Q: What does r2SCAN give for glassy Mo62B28Si10 (remark: a learned potential made the glass; this method failed its lab check)?
A: The thermal conductivity (electron + phonon) at 100 K is 2.05 W/(m K), the thermal conductivity (electron + phonon) at 150 K is 2.93 W/(m K), the thermal conductivity (electron + phonon) at 200 K is 3.76 W/(m K), the thermal conductivity (electron + phonon) at 250 K is 4.59 W/(m K), the thermal conductivity (electron + phonon) at 400 K is 7.10 W/(m K) and the thermal conductivity (electron + phonon) at 500 K is 8.81 W/(m K).